Simulation summary

r²SCAN with HSE06 band edges predicts that a Sc-on-Ga antisite defect in Ga1 Mg1 O4 Sc1 in Imma (Δμ at the growth limit of lowest defect ΔH$_{f}$) has an energy of defect formation with the Fermi level at the gap centre of 0.29 eV.
r²SCAN with HSE06 band edges gives O on P's site in Zn2Ge2AsP3 in C2 (site 2b at 0 0.76 0.5, in the growth that favours it most) an energy of defect formation with the Fermi level at the gap centre of 1.81 eV.
r²SCAN with HSE06 band edges gives a Ga-site vacancy in ordered GaSb$_{0.5}$P$_{0.5}$ in I$\bar{4}$2d (Δμ at the growth limit of lowest defect ΔH$_{f}$) an energy of defect formation with the Fermi level at the gap centre of 2.17 eV.
r²SCAN with HSE06 band edges predicts that a La-for-Ti substitution in tausonite (SrTiO$_{3}$) (Δμ at the growth limit of lowest defect ΔH$_{f}$) (remark: The perfect crystal gains by a distortion that a defect or a carrier set off in another calculation, so it is probably unstable at 0 K, and these numbers are for the undistorted form) has an energy of defect formation with the Fermi level at the gap centre of 3.07 eV.
r²SCAN+rVV10 with HSE06 band edges gives a S self-interstitial in La2 S3 in Pnma (Δμ at the growth limit of lowest defect ΔH$_{f}$) an energy of defect formation with the Fermi level at the gap centre of 1.81 eV.
r²SCAN with HSE06 band edges gives a Zr-for-Y substitution in K1 Na2 O15 Si6 Y1 in Imma (Δμ at the growth limit of lowest defect ΔH$_{f}$) (remark: further charges may be stable) an energy of defect formation with the Fermi level at the gap centre of -1.08 eV.
r²SCAN+rVV10 with HSE06 band edges predicts that H in an interstitial position in Te1 Zn1 in P6$_{3}$mc (Δμ at the growth limit of lowest defect ΔH$_{f}$) has an energy of defect formation with the Fermi level at the gap centre of 2.09 eV.
r²SCAN+rVV10 with HSE06 band edges predicts that a S-site vacancy in Cl1 In1 S4 Sb2 in C2/m (Wyckoff 4i, x = 0.04, y = 0, z = 0.22, growth conditions giving the defect its lowest formation energy) (remark: further charges may be stable) has an energy of defect formation with the Fermi level at the gap centre of 0.97 eV.
r²SCAN+rVV10 with HSE06 band edges gives S vacancy in BaTb2S4 in Pnma (site 4c at 0.48 0.25 0.28, in the growth that favours it most) (remark: further charges may be stable) an energy of defect formation with the Fermi level at the gap centre of -0.18 eV.
r²SCAN+rVV10 with HSE06 band edges gives a Nb-for-W substitution in ordered W$_{0.5}$Mo$_{0.5}$S$_{2}$ in Amm2 (Δμ at the growth limit of lowest defect ΔH$_{f}$) an energy of defect formation with the Fermi level at the gap centre of -0.45 eV.
r²SCAN with HSE06 band edges predicts that an Ag-site vacancy in ordered AgSn$_{0.5}$Ge$_{0.5}$S$_{2}$ in Pmn2$_{1}$ (Δμ at the growth limit of lowest defect ΔH$_{f}$) has an energy of defect formation with the Fermi level at the gap centre of 0.16 eV.
r²SCAN with HSE06 band edges predicts that a Ba-site vacancy in Ba5 N6 Si2 in P2$_{1}$2$_{1}$2$_{1}$ (4a position, fractional coordinates 0.17, 0.74, 0.23, equilibrated with the crystal's decomposition phases) has an energy of defect formation with the Fermi level at the gap centre of 2.19 eV.
r²SCAN with HSE06 band edges gives an O self-interstitial in Bi1 Lu1 O3 in Pnma (Δμ at the growth limit of lowest defect ΔH$_{f}$) (remark: further charges may be stable) an energy of defect formation with the Fermi level at the gap centre of 0.05 eV.
r²SCAN+rVV10 with HSE06 band edges gives a Se-site vacancy in In1 Se3 in P1 (at (0.98, 0.73, 0.35) on Wyckoff site 1a, growth optimized to form this defect) (remark: further charges may be stable) an energy of defect formation with the Fermi level at the gap centre of 0.51 eV.
r²SCAN+rVV10 with HSE06 band edges predicts that a N-for-O substitution in C$_{3}$H$_{3}$InO$_{6}$ in P6$_{3}$ (6c site (0.02, 0.58, 0.76), in equilibrium with the host's decomposition products) has an energy of defect formation with the Fermi level at the gap centre of 2.38 eV.
r²SCAN with HSE06 band edges predicts that H in an interstitial position in Ba1 Ge1 O9 Si3 in P$\bar{6}$c2 (Δμ at the growth limit of lowest defect ΔH$_{f}$) has an energy of defect formation with the Fermi level at the gap centre of 1.22 eV.